## 9R-BaRuO₃
AM05 results
total spin moment per formula unit: 0.00 μB

## Bi₂FeAlO₆ in C2/m
PBE+U results
remark: doubtful; other calculations of this phase find no net moment
total spin moment per formula unit: 4.98 μB

## Ba₂PtAl in Amm2
r2SCAN meta-GGA results
total spin moment per formula unit: 0.00 μB

## CoTa₂S₆ in P-1
r2SCAN+rVV10 results
total spin moment per formula unit: 0.00 μB